compound  symmetry  method  result
hexagonal La₂Si₃O₉  P6₃/m  DFT-HSE06  optical permittivity ε_opt 2.86; refraction index 1.69; Δn 0.012; R (below E_g) 0.066; α_e 18.5 Å³ per formula unit
orthorhombic Fe₂OF₃  Amm2  r²SCAN+U and HSE06  optical permittivity ε_opt 3.35; lattice contribution to the permittivity ε_latt 7.62; refraction index 1.83; Δn 0.275; R (below E_g) 0.086; α_e 7.30 Å³ per formula unit